At the DFT-PBE level, CoCr₈ScSi₂ (I4₁/amd, #141) shows a volume of the unit cell of 617.3 Å³, a number of atoms in the cell of 48 and a volume per atom of 12.86 Å³.

According to MACE-MPA-0 (machine-learned potential), SiZr₃O₈ (Pmmm, #47) has a volume of the unit cell (12 atoms) of 126.4 Å³.

At the OFR2 level, K2PdS2 (Pbam) shows a volume of the unit cell of 237.7 Å³ and a number of atoms in the cell of 10.

According to r2SCAN+rVV10, Hg4PoS3 (P-43m) has a volume of the unit cell of 227.5 Å³, a number of atoms in the cell of 8 and a volume per atom of 28.44 Å³.

According to DFT-r2SCAN, ZrHfPb₂O₆ (P4/mmm, #123) has a volume of the unit cell of 142.5 Å³, a number of formula units Z of 1 and a volume per atom of 14.25 Å³.

According to DFT-PBEsol, Mo₂BC₂ (Imm2, #44) has a volume of the unit cell (10 atoms) of 91.20 Å³.

At the SOGGA level, NbTaZrSb (I4/mmm, #139) shows a volume of the unit cell (Z = 4) of 306.9 Å³.

At the DFT-PBEsol level, SnCuNb₂ (P4/mmm, #123) shows a volume of the unit cell of 66.99 Å³ and a number of formula units Z of 1.

According to PET-OMat-S (machine-learned potential), SnCo₂Zr₂ (P4/mbm, #127) has a volume of the unit cell (10 atoms) of 170.8 Å³.

According to DFT-r2SCAN, BaV2O6 (P21/c) has a volume of the unit cell of 239.8 Å³ and a number of formula units Z of 2.

At the DFT-r2SCAN level, MgCo2P2 (I4/mmm) shows a volume of the unit cell (10 atoms) of 126.9 Å³.

According to DFT-PBEsol, RhMo₂ (Fd3̄m, #227) has a volume of the unit cell (Z = 8) of 366.5 Å³.

According to DFT-PBEsol, NiRuCaSi₂ (I4̄m2, #119) has a volume of the unit cell (Z = 2) of 156.3 Å³.

According to r2SCAN+rVV10, InBaAsTe (P2₁/c, #14) has a volume of the unit cell of 536.6 Å³ and a number of atoms in the cell of 16.

At the DFT-r2SCAN level, Sm2Rh6BC (Fm-3m) (remark: doubtful: the cell isn't fully relaxed) shows a volume of the unit cell (Z = 4) of 595.4 Å³ and a volume per atom of 14.88 Å³.

At the DFT (LDA) level, NiSbS (P213) shows a volume of the unit cell (Z = 4) of 195.3 Å³.

At the DFT-r2SCAN level, FeZrBC (P4/nmm, #129) shows a volume of the unit cell (Z = 2) of 86.64 Å³.

According to SevenNet-l3i5 (machine-learned potential), zinc-blende aluminum phosphide (F4̄3m, #216) has a volume of the unit cell (8 atoms) of 166.4 Å³ and a volume per atom of 20.80 Å³.

According to SCAN, AuY₂LiO₂Te₂ (P4̄m2, #115) has a volume of the unit cell of 155.8 Å³, a number of atoms in the cell of 8 and a volume per atom of 19.48 Å³.

According to DFT-r2SCAN, PtIrLa₃ (C2/m, #12) has a volume of the unit cell (Z = 4) of 621.9 Å³ and a volume per atom of 31.09 Å³.

According to DFT-r2SCAN, Hf₂ZrCN₂ (Imm2, #44) has a volume of the unit cell of 144.9 Å³ and a number of formula units Z of 2.

According to SevenNet-0 (machine-learned potential), Rb2NiSb2 (Cmcm) has a volume of the unit cell (20 atoms) of 667.4 Å³ and a volume per atom of 33.37 Å³.

At the DFT-r2SCAN level, Au₂Pt₃ (R3̄m, #166) shows a volume of the unit cell (hexagonal axes, Z = 3) of 242.2 Å³.

According to DFT-r2SCAN, Al₃InRh₄ (P4/mmm, #123) has a volume of the unit cell of 112.8 Å³ and a number of formula units Z of 1.

According to DFT-HSE06, ordered SrHf₀.₅Ti₀.₅O₃ (I4/m, #87) has a volume of the unit cell (20 atoms) of 253.8 Å³ and a volume per atom of 12.69 Å³.

According to DFT-r2SCAN, ordered Hf₀.₅Ti₀.₅TaB₂ (Pmm2, #25) has a volume of the unit cell (8 atoms) of 91.68 Å³.

At the r2SCAN+rVV10 level, TaMo2N (C2/m) shows a volume of the unit cell of 107.4 Å³ and a number of formula units Z of 2.

According to DFT-r2SCAN, SnGaSc₄N₂ (P6̄m2, #187) has a volume of the unit cell of 130.7 Å³, a number of atoms in the cell of 8 and a volume per atom of 16.34 Å³.

At the SCAN level, PdKCsF₆ (F4̄3m, #216) shows a volume of the unit cell of 623.7 Å³ and a number of formula units Z of 4.

At the DFT-PBE level, MoZrTe₈ (P422, #89) shows a volume of the unit cell of 312.5 Å³ and a number of formula units Z of 1.

At the DFT-r2SCAN level, Cs3K3TeS2Se3 (R3) shows a volume of the unit cell (hexagonal axes) of 1459 Å³, a number of formula units Z of 3 and a volume per atom of 40.52 Å³.

According to DFT-r2SCAN, SnPt₃Ni (Pnma, #62) has a volume of the unit cell of 307.8 Å³ and a number of formula units Z of 4.